Calculated properties

* MgHfNi2Bi2 in I-42d: DFT (r2SCAN) one-dimensional rms displacement of Mg atoms at 0 K 0.059 angstrom, one-dimensional rms displacement of Hf atoms at 0 K 0.030 angstrom, one-dimensional rms displacement of Ni atoms at 0 K 0.042 angstrom, one-dimensional rms displacement of Bi atoms at 0 K 0.030 angstrom
* Hf2La2O5S2 in I4/mmm: DFT (r2SCAN) Hf–O nearest-neighbor distance 1.93 angstrom, La–O nearest-neighbor distance 2.60 angstrom, La–S nearest-neighbor distance 2.96 angstrom
* trigonal La2O3(0001) on SrMoO4(112): r2SCAN+rVV10 with HSE06 band edges valence-band edge of La2O3 above that of SrMoO4 1.53 eV, conduction-band edge of La2O3 above that of SrMoO4 1.62 eV
* Pm-3m CoAl(100) on Fm-3m MgO(100): r2SCAN+rVV10 shortest interatomic distance across the interface 2.02 angstrom, interfacial dipole energy 2.42 eV